Q: What does r2SCAN+rVV10 give for Mg32Te31 (space group Pm-3m) (no spin)?
A: The ΔHf is -0.95 eV atom⁻¹.

Q: What does r2SCAN+SOC give for valence-band holes in SrCa(CO3)2 (space group Pmc21)?
A: The Seebeck coefficient at 600 K and a carrier concentration of 1e+18 cm⁻³ is 800 μV K⁻¹, the Seebeck coefficient at 600 K and a carrier concentration of 1e+19 cm⁻³ is 602 μV K⁻¹, the Seebeck coefficient at 600 K and a carrier concentration of 1e+20 cm⁻³ is 403 μV K⁻¹ and the Seebeck coefficient at 600 K and a carrier concentration of 1e+21 cm⁻³ is 205 μV K⁻¹.

Q: What does DFT-r2SCAN give for La2PdIn3 (space group Pmm2)?
A: The electric field gradient Vzz at Pd is 16.0 ×10²¹ V/m², the (Vxx − Vyy)/Vzz at the Pd site is 0.19, the absolute value of the nuclear quadrupole coupling constant of palladium is 256 MHz and the maximum palladium nuclear quadrupole resonance (NQR) frequency is 76.2 MHz.

Q: What does DFT-r2SCAN give for Y2MoO6 (space group C2/c) (at 300 K)?
A: The 50% quantile of the κL-weighted phonon frequency distribution is 62 cm^-1 and the 90% quantile of the κL-weighted phonon frequency distribution is 204 cm^-1.

Q: What does DFT-r2SCAN give for La2RhPt3P4 (space group P-4m2)?
A: The density of states at the Fermi level with spin-orbit coupling is 0.39 per eV per atom and the cohesive energy Ec including the spin-orbit interaction is 5.34 eV atom⁻¹.

Task: estimate the DFT-PBEsol result for Ba2LaSbO6 (space group P4/mmm) (on the lattice of Ba2TlSbO6).
Answer: DOS near EF (about ±0.2 eV) 0.206 states/eV per atom

Q: What does DFT-r2SCAN give for HfZr5Ru4 (space group P4/mmm)?
A: The ⟨q_Bader⟩(Hf) is -0.28 e, the ⟨q_Bader⟩(Zr) is 1.33 e and the ⟨q_Bader⟩(Ru) is -1.59 e.

Task: estimate the DFT-r2SCAN result for Ca4Au5Si3 (space group Cm).
Answer: ⟨q_Bader⟩(Ca) 1.42 e, ⟨q_Bader⟩(Au) -1.09 e and ⟨q_Bader⟩(Si) -0.09 e

Task: estimate the DFT-r2SCAN result for Y4InC2S (space group P-6m2) (remark: metallic, and in good metals electrons carry most of the heat).
Answer: B/G 1.63, longitudinal speed of sound 5.53 km s⁻¹, transverse acoustic velocity 3.21 km s⁻¹, average sound velocity 3.57 km s⁻¹, characteristic Debye temperature Θ 383 K and κph,min 0.87 W/m·K

Task: estimate the DFT-HSE06 result for Mn3B7O13Br (space group F-43c) (spins parallel).
Answer: computed band gap 4.69 eV

Task: estimate the PET-MAD-S 1.6 (machine-learned potential) result for CGe2Pb3Si2 (space group Cm).
Answer: G_Hill 29.56 GPa, VRH Young's modulus 76.44 GPa, max. Γ phonon freq. (computed cell) 682.7 cm^-1, excess enthalpy over a mechanical mixture of I-42m CGe2Si5 and I-42m CGe2Pb5 134.7 meV atom⁻¹, Poisson's ratio (Hill) 0.293 and longitudinal sound speed in the polycrystalline material 3.801 km s⁻¹

Task: estimate the r2SCAN+rVV10 result for skippenite (Bi2TeSe2) (at 600 K).
Answer: 50% quantile of the κL-weighted phonon frequency distribution 27 cm^-1 and 90% quantile of the κL-weighted phonon frequency distribution 85 cm^-1

Task: estimate the r2SCAN+rVV10 result for Cs2RbPaSe4 (space group P2/m).
Answer: u_rms(Pa) along a at 298 K 0.103 Å, r.m.s. amplitude of vibration of protactinium parallel to the b axis at 298 K 0.085 Å, rms displacement of Pa along c at 298 K 0.101 Å, u_rms(Se) along a at 298 K 0.122 Å, r.m.s. amplitude of vibration of selenium parallel to the b axis at 298 K 0.118 Å and rms displacement of Se along c at 298 K 0.122 Å

Q: What does DFT-r2SCAN give for Ca8Ag2In (space group Cm)?
A: The density of states at the Fermi energy is 0.85 per eV per atom.

Task: estimate the r2SCAN+rVV10 result for Pt2Si(112) covered by Fe2B(101).
Answer: ideal work of separation (W_sep) 3.44 J m-2, shortest nearest-neighbor distance across the interface 2.19 Å and interfacial contact potential -1.14 eV

Task: estimate the DFT-r2SCAN result for Mg2CrN3 (space group Cmc21) (remark: without LO-TO splitting).
Answer: top zone-centre optical mode 857 cm^-1

Q: What does r2SCAN0 give for Rb2HfO3 (space group Cmce)?
A: The ΔHf is -2.60 eV atom⁻¹.

Q: What does DFT-r2SCAN give for a (100) thin film of TaV5C4 (about 12 Å thick (on the ordered crystal's own axes), with Nb for the outermost V)?
A: The electron work function is 4.14 eV.

Q: What does r2SCAN with HSE06 band edges give for interstitial H in KCuZrSe3 (space group Cmcm) (in the growth that favours it most)?
A: The defect formation energy at mid-gap is 1.72 eV.

Task: estimate the DFT-r2SCAN result for PrAuSn (space group P63/mmc) (remark: metallic, and in good metals electrons carry most of the heat).
Answer: B/G 2.19, longitudinal speed of sound 3.60 km s⁻¹, transverse acoustic velocity 1.92 km s⁻¹, average sound velocity 2.14 km s⁻¹, characteristic Debye temperature Θ 215 K and κph,min 0.47 W/m·K

Q: What does r2SCAN+SOC give for holes in CuScHfSe4 (space group Imma) (remark: The undoped crystal's own electrons and holes change the coefficient by 10 μV/K or more up to 10¹⁹ per cm³ at 300 K, up to 10²⁰ at 600 K and up to 10²⁰ at 900 K, and the second set's often at heavier doping and lower temperature too. Those values, of which some even have their sign reversed, hang on the gap, and on giving electrons and holes the same relaxation time. r2SCAN usually makes a gap too narrow. HSE06 gives these bands a gap of 0.47 eV)?
A: The Seebeck coefficient at 900 K and a carrier concentration of 1e+18 cm⁻³ is 2 μV K⁻¹, the Seebeck coefficient at 900 K and a carrier concentration of 1e+19 cm⁻³ is 22 μV K⁻¹, the Seebeck coefficient at 900 K and a carrier concentration of 1e+20 cm⁻³ is 147 μV K⁻¹ and the Seebeck coefficient at 900 K and a carrier concentration of 1e+21 cm⁻³ is 107 μV K⁻¹.

Q: What does r2SCAN+U give for La2CuFeO6 (space group R-3)?
A: The average phonon frequency is 302 cm^-1, the Debye temperature ΘD based on the mean phonon frequency ⟨ω⟩ is 578 K, the largest phonon band gap is 0 cm^-1, the E_ZPE is 56.1 meV atom⁻¹ and the gravimetric heat capacity at constant volume (298 K) is 0.414 kJ/(kg K).

Task: estimate the DFT-r2SCAN result for Zr3TiCu2 (space group P4/mmm).
Answer: saturation magnetic polarisation Js 0.11 T and spin polarization at EF -7 %

Q: What does DFT-HSE06 give for NaCd2MoF8 (space group Cmmm)?
A: The largest magnitude of the magnetisation integrated over one Mo-centred atomic sphere is 1.76 μB.

Q: What does DFT-r2SCAN give for Al in place of Si at the interface of WSi2(110) on Si(111) (0.49×10¹⁴ per cm²) (remark: the contact is strongly strained; an idealized interface; this method failed its lab check)?
A: The impurity energy at the interface relative to the Si interior is -1.31 eV and the energy to transfer the dopant from the WSi2 interior to the interface is -0.42 eV.

Task: estimate the r2SCAN+SOC result for valence-band holes in CaAg2PdF6 (space group C2/m) (remark: The undoped crystal's own electrons and holes change the coefficient by 10 μV/K or more up to 10¹⁸ per cm³ at 900 K, and the second set's often at heavier doping and lower temperature too. Those values hang on the gap, and on giving electrons and holes the same relaxation time. r2SCAN usually makes a gap too narrow. HSE06 gives these bands a gap of 3.35 eV; The holes are so heavy that they may hop rather than move in bands, which the calculation assumes).
Answer: peak τ-scaled power factor σS²/τ at 300 K 11 ×10¹⁰ W/(m K² s), peak τ-scaled power factor σS²/τ at 600 K 15 ×10¹⁰ W/(m K² s) and peak τ-scaled power factor σS²/τ at 900 K 15 ×10¹⁰ W/(m K² s)

Task: estimate the DFT-r2SCAN result for Rb2Pb(SeO3)2 (space group R-3m).
Answer: in-plane (ab) hole effective mass 2.4 mₑ and m*h,∥c 14 mₑ

Q: What does DFT-r2SCAN give for LuSc3(BO3)4 (space group P-1)?
A: The cell volume per atom is 10.3 Å³ per atom.

Task: estimate the r2SCAN+rVV10 with HSE06 band edges result for Pm-3m HfIr3(100) on P4mm BaTiO3(100) (remark: this method failed a lab check: a barrier's change between two metals on one substrate).
Answer: electron injection barrier 0.31 eV and hole injection barrier 2.98 eV

Q: What does r2SCAN+rVV10 with HSE06 band edges give for Ba(K) in Rb2K2OI2 (space group I4/mmm) (remark: further charges may be stable)?
A: The (+/0) defect level above the top of the valence band is 2.30 eV and the (+/0) defect level below the bottom of the conduction band is 0.14 eV.

Q: What does DFT-r2SCAN give for Nb2Mn3Ni (space group R-3m)?
A: The mean Mn spin moment together with the spin it induces in its surroundings is 2.25 μB.

Task: estimate the DFT-r2SCAN result for Ca2Cu2Zn (space group Immm).
Answer: absorptive part of the interband relative permittivity at 3 eV 4.4 and absorptive part of the interband relative permittivity at 5 eV 4.0